We ran HSE06 on ZrSi2C3 (Imm2, orthorhombic) (uniaxial [010] strain of +1.5%) and found that its maximum distance from C to its first-shell neighbors is 2.146 angstrom and its mean transverse strain ε_trans is -0.555 %.
We ran HSE06+D3 on CH2ClF (P21, monoclinic) (P = 4 GPa) and found that its maximum distance from C to its first-shell neighbors is 1.084 angstrom and its relative change in volume ΔV/V0 is -23.36 %.